Computed values

We ran r²SCAN shifted to the HSE06 gap + SOC on AcTl2CsCl6 [R3] and found that its direct optical absorption onset E_onset at 1 μm⁻¹ is 4.90 eV, its calculated onset–gap separation (E_onset − E_gap) is 0.20 eV, its direct optical absorption onset E_onset at 10 μm⁻¹ is 4.90 eV, its direct-transition absorption coefficient α(589 nm) is 0.00 per μm and its maximum theoretical PV efficiency for a 0.5-micrometer-thick absorber (direct absorption only) is 0.0 %.
We ran DFT-PBEsol on SrTeH2F4 [P-1] (remark: doubtful: the cell and its end members may not have kept one structure) and found that its alloy formation enthalpy from the C2/m parent compounds SrTeF6 and SrTeH6 is 60.14 meV per atom.
When Ba6ON2F3 [C2/m] is calculated with DFT-r2SCAN, the interband ε_2 at 0.5 eV is 0.32, the interband ε_2 at 0.75 eV is 0.08, the interband ε_2 at 1 eV is 0.04, the interband ε_2 at 1.25 eV is 0.04, the interband ε_2 at 1.5 eV is 0.14 and the interband ε_2 at 2 eV is 0.74.
When AlCu2Ca8 [C2/m] is calculated with DFT-r2SCAN, the Cu 3d orbital occupancy per atom is 9.9, the occupied Cu 3d band center relative to the Fermi level is -2.97 eV, the Al 3p orbital occupancy per atom is 3.7 and the occupied Al 3p band center relative to the Fermi level is -1.11 eV.
When AgAuSe2 [C2/m] is calculated with DFT-r2SCAN, the ratio of bulk to shear moduli (K/G) is 3.00, the v_l is 2.44 km/s, the speed of sound (transverse waves) is 1.17 km/s, the average sound velocity is 1.32 km/s, the T_D is 138 K and the κ_min is 0.33 W m-1 K-1.
When Tl2Cd(TeO3)2 [C2/m] is calculated with r²SCAN+rVV10, the d_NN(Te–O) is 1.86 angstrom, the d_NN(Cd–O) is 2.29 angstrom and the d_NN(Tl–O) is 2.52 angstrom.
We ran DFT-r2SCAN on MgB4O7 [Cmcm] (at 300 K) and found that its median MFP of heat-carrying phonons is 110 nm, its median speed of heat-carrying phonons is 6.0 km/s and its median heat-carrier lifetime is 17 ps.
When Pt3NiTa6 [Amm2] is calculated with DFT-PBEsol (remark: doubtful: it relaxed to a cell whose proportions differ from the given one's by over 8%), the average DOS within approximately ±0.4 eV of the Fermi level is 0.783 states/eV per atom, the Hill-averaged shear modulus G_H is 73.32 GPa, the Young's modulus E in the Hill approximation is 199.3 GPa, the highest zone-center phonon frequency of the computed cell is 184.1 cm⁻¹, the alloy formation enthalpy from the I4/mmm parent compounds Ta3Ni2 and Ta3Pt2 is 0.108 meV per atom and the Hill-averaged Poisson ratio is 0.359.
When HfSnGe2O8 [C2/m] is calculated with DFT-r2SCAN, the V/N is 10.8 Å^3/atom.
When Na3TeCl7 [Cm] is calculated with r²SCAN shifted to the HSE06 gap + SOC, the direct optical absorption onset E_onset at 1 μm⁻¹ is 3.57 eV, the calculated onset–gap separation (E_onset − E_gap) is 0.17 eV, the direct optical absorption onset E_onset at 10 μm⁻¹ is 3.64 eV, the direct-transition absorption coefficient α(589 nm) is 0.00 per μm and the maximum theoretical PV efficiency for a 0.5-micrometer-thick absorber (direct absorption only) is 1.0 %.
We ran DFT-r2SCAN on CoV2B3 [Cmcm] and found that its shear modulus μ is 190 GPa and its Young's modulus E is 463 GPa.
We ran MACE-MPA-0 (machine-learned potential) on Zr2BiKO6 [R3] and found that its minimum optical phonon frequency ω_min at the Γ point (imaginary modes negative) is 84.72 cm⁻¹.
When Al3PtZr3Si2 [P-62m] is calculated with DFT-r2SCAN, the D(E_F) with spin-orbit interaction is 0.63 per eV per atom and the cohesive energy with SOC is 5.52 eV/atom.
We ran DFT-HSE06 on CsAuClF2 [C2/m] and found that its calculated bandgap is 2.76 eV.
We ran DFT-r2SCAN on Cu4MgCa [F-43m] and found that its reflectance dip wavelength is 420 nm and its reflectivity at the dip is 41 %.
When Na2CdRhF8 [Cmmm] is calculated with DFT-r2SCAN, the V/N is 14.2 Å^3/atom.
We ran DFT-r2SCAN on SnAgLa2 [P2_1/m] and found that its logarithmic volume derivative of the magnetic moment is 0.25 and its bulk modulus is 52.7 GPa.
When BiZnCs [P-6m2] is calculated with RPBE (remark: relaxed again to a volume 14% larger than its try's), the RPBE adsorption energy of CO is -0.10 eV, the RPBE adsorption energy of COOH is -0.19 eV and the RPBE adsorption energy difference (CO minus COOH) is 0.09 eV.
We ran r²SCAN+rVV10 with HSE06 band edges on a P6_3/mmc PtSn(10-10) contact on Fm-3m MgO(100) (remark: this method failed a lab check: a barrier's change between two metals on one substrate) and found that its E_c − E_F at the interface is 3.49 eV and its E_F − E_v at the interface is 3.20 eV.
We ran DFT-PBEsol on V2S5 [C2/c] and found that its total magnetic moment per atom is 0.53 Bohr magnetons per atom.
We ran DFT-r2SCAN on ordered Ge0.5Si0.5S2 [I-4] and found that its electronic part of the relative permittivity at the r²SCAN level is 5.15.
We ran HISS on a neutral Ru-on-W antisite in WRu3Ge4 [R3] (32-atom cell) and found that its average DOS within approximately ±0.4 eV of the Fermi level is 0.333 states/eV per atom.
When AlBa3N3 [P6_3/m] is calculated with DFT-r2SCAN, the bulk modulus K is 34 GPa.
When Cd2As3I [C2/c] is calculated with HSE06 + SOC, the intrinsic S(900 K) along the σ_max axis is -446 uV/K, the intrinsic Seebeck coefficient along the second most conductive axis at 900 K is -691 uV/K and the undoped Seebeck coefficient along the third-best conducting direction at 900 K is -255 uV/K.
When ordered BaGe0.5Si0.5 [Amm2] is calculated with DFT-r2SCAN, the ⟨V_Bader⟩(Ba) is 31.0 Å3, the ⟨V_Bader⟩(Ge) is 34.1 Å3 and the ⟨V_Bader⟩(Si) is 33.4 Å3.
When electrons as charge carriers in Li6NaRbSi2O8 [C2/m] is calculated with r²SCAN + SOC, the maximum power factor divided by relaxation time at 300 K is 3.0 ×10¹⁰ W/(m K² s), the maximum power factor divided by relaxation time at 600 K is 8.4 ×10¹⁰ W/(m K² s) and the maximum power factor divided by relaxation time at 900 K is 15 ×10¹⁰ W/(m K² s).
We ran r²SCAN+U on TaCrO5 [Pnma] and found that its formation energy per atom is -2.42 eV/atom.
When MnCa2BaCl8 [P2/m] is calculated with r²SCAN+U+rVV10, the N_V (300 K) is 1.2e+20 cm⁻³, the spacing between the uppermost valence band and the next one of like spin is 0.16 eV and the ΔE to VB top of opposite spin is 0.60 eV.
When a dilute Al impurity in AlZr16Si7 [I422] is calculated with DFT-r2SCAN, the dopant heat of solution ΔH_sol is -1.09 eV, the dopant solution energy at the solubility limit is 0.12 eV, the dopant relaxation volume is 4.5 Å3 and the dopant–vacancy binding energy is -0.22 eV.
When GaCu5BaP2 [P4/mmm] is calculated with DFT-r2SCAN, the unscreened Drude plasma energy is 4.52 eV, the smallest principal value of unscreened ħω_p is 3.47 eV, the lowest plasmon excitation energy is 13.03 eV, the α_s (opaque sample) is 51 %, the luminous transmittance of a 10 nm thick film is 40 % and the hyperbolic spectral bandwidth Δ(ħω) is 0.00 eV.
When a vacant Mg site (Va_Mg) in Hg2MgS3 [Cmc2_1] (in the growth limit that most favours this defect) is calculated with r²SCAN+rVV10 with HSE06 band edges (remark: further charges may be stable), the defect formation energy with E_F halfway between the VBM and CBM is 1.60 eV.
We ran r²SCAN+rVV10 on 37.9Ta2O5-48.5TiO2-13.6Bi2O3 glass (mol%) (remark: a learned potential made the glass) and found that its harmonic c_V at 100 K is 0.144 J/(g K), its harmonic c_V at 150 K is 0.211 J/(g K), its harmonic c_V at 200 K is 0.263 J/(g K), its harmonic c_V at 250 K is 0.302 J/(g K), its harmonic c_V at 300 K is 0.332 J/(g K) and its harmonic c_V at 400 K is 0.370 J/(g K).